| compound | space group | case | functional | remark | ΔE with respect to the FM-initialized state [meV per V atom] |
|---|---|---|---|---|---|
| Pt$_2$VS$_6$ | R$\bar{3}$ | no spin | mBEEF | doubtful: it includes the strain energy of another functional's geometry | 434.5 |